CaNiRhAs2 [I-4m2] by DFT-r2SCAN → first-neighbor distance r(Ni–As) 2.41 Å, first-neighbor distance r(Rh–As) 2.41 Å, first-neighbor distance r(Ca–As) 3.20 Å
FeLa2C [Immm, No. 71] by r2SCAN+rVV10 → first-neighbor distance r(Fe–C) 1.88 Å, first-neighbor distance r(La–C) 2.58 Å